First-principles data

tetragonal Al1 Fe1 N1 (space group P4/mmm) / r²SCAN (remark: the magnetic order is undecided) / total spin moment: 2.68 μB per formula unit
orthorhombic B2 Fe1 Ni1 (space group Pmc2_1) / revTPSS (remark: the magnetic order is undecided) / net moment per formula unit: 0.00 μB
rhombohedral La4 N4 Zr1 (space group R-3m) / r²SCAN / net magnetic moment: 0.00 μB per formula unit
trigonal Al4 C4 Hf1 (space group P-3m1) / r²SCAN / total spin moment: 0.00 μB/formula unit
tetragonal Mg5 Mn2 Sn2 Te3 (space group I4/mmm) / r²SCAN / net magnetic moment: 0.00 μB/formula unit
trigonal Al2 Ga3 N5 (space group P3m1) / r²SCAN / total spin moment: 0.00 μB per formula unit
cubic Cs2 F6 Mg1 Yb1 (space group Fm-3m) / GGA-PBE / net moment per formula unit: 0.00 μB
tetragonal Al1 Ni2 Pt1 (space group I-4m2) / LDA / magnetic moment: 0.00 μB per formula unit
ScTi2VZn2 (space group P4/mmm) / GGA-PBE / magnetic moment: 0.00 μB/formula unit
hexagonal Eu1 Ge2 (space group P6/mmm) / PW91 (remark: another spin order may be lower) / magnetic moment: 7.04 μB per formula unit
orthorhombic Sn1 Te4 Ti1 (space group Cmc2_1) / HSE06+D3 / magnetic moment per formula unit: 0.00 μB
Nd2O3 (space group I4/mmm) / r²SCAN (remark: 4f moments left out) / net magnetic moment: 0.00 μB per formula unit
Ca2MgO3 (space group Immm) / r²SCAN / net magnetic moment per formula unit: 0.00 μB
CuHf2Se4Br (space group P-3m1) / HSE06+D3 / total spin moment per formula unit: 0.00 μB
tetragonal Fe4 Ir9 Rh3 (space group P-42m) / r²SCAN / total magnetic moment: 0.00 μB/formula unit
Cd3ZnTe4 (space group I-42m) / r²SCAN / total magnetic moment: 0.00 μB/formula unit
triclinic I1 N1 Zr1 (space group P-1) / GGA-PBE / net magnetic moment per formula unit: 0.00 μB
monoclinic Mn1 Pt5 (space group P2/m) / AM05 (remark: another spin order may be lower) / magnetic moment per formula unit: 4.67 μB
LiCuSb (space group F-43m) / r²SCAN / total spin moment: 0.00 μB/formula unit
trigonal Bi2 Ca1 I4 Sn1 (space group P-3m1) / r²SCAN+rVV10 / net moment: 0.00 μB per formula unit
cubic Co2 N1 Os1 Ta3 (space group Fd-3m) / r²SCAN / total magnetic moment: 0.00 μB per formula unit
orthorhombic Mn1 Rh1 Se3 Tl1 (space group Cmcm) / r²SCAN / magnetic moment: 0.00 μB per formula unit
rhombohedral Li8 O6 Sn1 (space group R-3) / GGA-PBE / magnetic moment: 0.00 μB/formula unit
tetragonal Cs2 O1 (space group I4_1/amd) / GGA-PBEsol / net magnetic moment per formula unit: 0.00 μB
tetragonal Ge3 La1 Ru4 V1 (space group I4mm) / r²SCAN / total magnetic moment: 0.00 μB/formula unit
tetragonal Cr4 Li1 Se5 (space group I4/m) / r²SCAN+rVV10 / net magnetic moment: 15.0 μB/formula unit
monoclinic Fe3 Si4 (space group C2/m) / HISS (remark: other calculations of this phase find no net moment) / magnetic moment per formula unit: 6.57 μB
orthorhombic La1 Mn4 O12 Sr3 (space group Pmm2) / r²SCAN+U / total spin moment per formula unit: 0.00 μB
cubic Ba2 Mn1 O6 U1 (space group Fm-3m) / GGA-PBEsol / net magnetic moment: 5.0 μB/formula unit
K2MnPI (space group Ima2) / GGA-PBE (remark: not the ground state) / magnetic moment: 5.0 μB per formula unit
Mg17Ni8Ga9O17 (space group P4/mmm) / r²SCAN / net moment per formula unit: 0.00 μB
monoclinic Ge1 Si1 Zr2 (space group P2_1/m) / GGA-PBE / net moment per formula unit: 0.00 μB